[HSE06] LaBrClF (R3m): calculated band gap = 5.33 eV